First-principles data

Calculations on Ta2Pb (I4/mmm, no. 139) (-3.6% (110) biaxial strain, out-of-plane dimension fixed) with HSE06 (remark: without LO-TO splitting) yield a top zone-centre optical mode of 195 cm⁻¹.
Calculations on C4H20N4O6P2Zn (P21/c, no. 14) with r2SCAN+rVV10 yield a G of 9.3 GPa, a modulus of elasticity of 25.2 GPa, a Poisson coefficient of 0.36, a theoretical density of 1.96 g/cc, an incompressibility K of 28.5 GPa and an A_U of 2.3.
With r2SCAN+U, we obtain for BaAgNiF6 (C2, no. 5) a net magnetic moment μ of 0.00 μB per atom.
With r2SCAN, we obtain for La3AgIn3Ge2 (P-62m) a B_0 of 66 GPa.
Calculations on Au2InTe4 (I41/amd, no. 141) with r2SCAN+rVV10 yield an unscreened Drude plasma frequency ħω_p of 3.14 eV, a lowest of the three principal unscreened plasma energies of 1.26 eV, an energy of the lowest-lying plasmon of 0.88 eV, a width Δ(ħω) of the transparency band above the plasmon of 0.00 eV, a solar absorptance α_s (opaque) of 56 % and a luminous transmittance T_lum for a 10 nm thin film of 29 %.
With PBEsol+DMFT at 600 K with U = 10.4 eV, J = 1.23 eV and a fixed double counting, we obtain for Co2CuGe2 (P3m1, no. 156) (u: 10.4, j: 1.23, double counting: fixed, bands: pbesol, kelvin: 600) a minimum of the magnetic-ion character at the VBM and at the CBM (DMFT, 0 if gapless or if the gap is set by a wide band) of 0.00 %.
Calculations on Li5ReO5 (C2/m, no. 12) with r2SCAN yield an effective mass of electrons of 1.50 m₀.
With r2SCAN, we obtain for Ni3Co2Cu (P-3m1) (on the lattice of Ti3Co2Cu) an average nearest-neighbour interatomic distance of 2.575 Å and a first-shell ⟨d⟩ at the Ni site of 2.762 Å.